DFT results

Within r2SCAN, LaCoCuSi$_{2}$ in I-4m2 is found to have a hull distance of 41 meV/atom, a cohesive energy of 4.97 eV/atom, a density of states at the Fermi level of 0.34 per eV per atom, a bare Sommerfeld coefficient of 4.05 mJ/(mol K²) and a mass density of 6.28 g/cc.
Ca$_{2}$AgSi in Fm-3m was studied in r2SCAN, where its hull distance equals 77 meV/atom, its cohesive energy equals 3.31 eV/atom, its density of states at the Fermi level equals 0.49 per eV per atom, its bare Sommerfeld coefficient equals 4.64 mJ/(mol K²) and its mass density equals 3.79 g/cc.
Within r2SCAN, IrGa$_{5}$ in I4/mcm is found to have a hull distance of 2 meV/atom, a cohesive energy of 3.84 eV/atom, a density of states at the Fermi level of 0.32 per eV per atom, a bare Sommerfeld coefficient of 4.56 mJ/(mol K²), a mass density of 8.87 g/cc and a formation energy with SOC of -0.281 eV/atom.
SnNb$_{3}$S$_{6}$ in P6$_{3}$22 was studied in r2SCAN, where its hull distance equals 0.0 meV/atom, its cohesive energy equals 5.21 eV/atom, its density of states at the Fermi level equals 0.29 per eV per atom, its bare Sommerfeld coefficient equals 6.9 mJ/(mol K²), its mass density equals 4.60 g/cc and its formation energy with SOC equals -1.179 eV/atom. As measured, SnNb3S6 (hexagonal, Sn-intercalated NbS2) has a density of 4.707 g/cm³ (calculated from X-ray cell).
Within r2SCAN+U, KFe(HPO$_{3}$)$_{2}$ in P6$_{3}$mc is found to have an entropy of lattice vibrations at 50 K of 19 J/(mol K), an entropy of lattice vibrations at 100 K of 62 J/(mol K), an entropy of lattice vibrations at 200 K of 144 J/(mol K), an entropy of lattice vibrations at 298 K of 210 J/(mol K), an entropy of lattice vibrations at 600 K of 359 J/(mol K) and an entropy of lattice vibrations at 1000 K of 491 J/(mol K).
Within r2SCAN, Ag$_{2}$Au$_{8}$Al$_{3}$ in Cmmm is found to have a hull distance of 87 meV/atom, a cohesive energy of 3.54 eV/atom, a density of states at the Fermi level of 0.30 per eV per atom, a bare Sommerfeld coefficient of 9.2 mJ/(mol K²), a mass density of 12.82 g/cc and a formation energy with SOC of -0.174 eV/atom.
Ta$_{4}$AlC$_{2}$P in P-6m2 was studied in r2SCAN, where its hull distance equals 58 meV/atom, its cohesive energy equals 7.44 eV/atom, its density of states at the Fermi level equals 0.35 per eV per atom, its bare Sommerfeld coefficient equals 6.56 mJ/(mol K²), its mass density equals 12 g/cc and its formation energy with SOC equals -0.687 eV/atom.
Bi12TiO20 in I23 was studied in r2SCAN, where its entropy of lattice vibrations at 50 K equals 142 J/(mol K), its entropy of lattice vibrations at 100 K equals 350 J/(mol K), its entropy of lattice vibrations at 200 K equals 693 J/(mol K), its entropy of lattice vibrations at 298 K equals 950 J/(mol K), its entropy of lattice vibrations at 600 K equals 1472 J/(mol K) and its entropy of lattice vibrations at 1000 K equals 1878 J/(mol K).
Within PBEsol+DMFT, the (101) surface of Ta4NiP in P4/mcc (5.7 Å film) is found to have a linear specific heat coefficient γ of 19.980 mJ/(mol K²).
Within ab initio molecular dynamics (r2SCAN, at a learned potential's melting point), BaCd in Pm-3m is found to have a latent heat of fusion (AIMD) of 25.2 kJ/mol, a (V$_{liquid}$ − V$_{solid}$)/V$_{solid}$ at T$_{m}$ of 8.6 %, a solid-phase volume V$_{s}$ at the calculated T$_{m}$ (AIMD) of 40.64 Å3/atom, a ρ$_{liq}$ at the calculated T$_{m}$ (AIMD) of 4.70 g/cc, a liquid-phase diffusion constant ⟨D⟩ averaged over all atoms at the computed melting point, from DFT-MD of 1.8 10⁻⁵ cm²/s and an electronic density of states at the Fermi energy, N(E$_{F}$), in the molten state at the predicted melting temperature (ab initio MD) of 1 per eV and atom.
Mg$_{2}$Ni$_{3}$In$_{2}$ in R-3m was studied in r2SCAN, where its hull distance equals 30 meV/atom, its cohesive energy equals 3.35 eV/atom, its density of states at the Fermi level equals 0.35 per eV per atom, its bare Sommerfeld coefficient equals 5.74 mJ/(mol K²) and its mass density equals 6.72 g/cc.
Sc$_{3}$FeAg in P2$_{1}$/m was studied in r2SCAN, where its hull distance equals 84 meV/atom, its cohesive energy equals 4.01 eV/atom, its density of states at the Fermi level equals 0.67 per eV per atom, its bare Sommerfeld coefficient equals 7.90 mJ/(mol K²) and its mass density equals 4.86 g/cc.
Within r2SCAN, Ca2Au6GeSi in Pmmn is found to have a hull distance of 77 meV/atom, a cohesive energy of 3.79 eV/atom, a density of states at the Fermi level of 0.29 per eV per atom, a bare Sommerfeld coefficient of 6.7 mJ/(mol K²), a mass density of 10.5 g/cc and a formation energy with SOC of -0.486 eV/atom.
AlF$_{3}$ in P6$_{3}$22 was studied in r2SCAN, harmonic, where its upper-to-lower edge frequency ratio of the lowest phonon band gap (r2SCAN, 1 if no gap) equals 1, its zero-point energy (r2SCAN) equals 73.4 meV/atom and its r2SCAN phonon entropy S$_{ph}$(298 K) equals 60.4 J/(mol K). Measurements on AlF3 (hexagonal, R-3c) find a standard entropy of 66.4 J/(mol K) (298 K).
ScFeP in P-62m was studied in r2SCAN, where its hull distance equals 106 meV/atom, its cohesive energy equals 5.05 eV/atom, its density of states at the Fermi level equals 0.37 per eV per atom, its bare Sommerfeld coefficient equals 2.61 mJ/(mol K²) and its mass density equals 5.16 g/cc.
ScRh$_{2}$Si$_{2}$ in I4/mmm was studied in r2SCAN, where its hull distance equals 0.0 meV/atom, its cohesive energy equals 5.94 eV/atom, its density of states at the Fermi level equals 0.41 per eV per atom, its bare Sommerfeld coefficient equals 4.85 mJ/(mol K²) and its mass density equals 6.62 g/cc.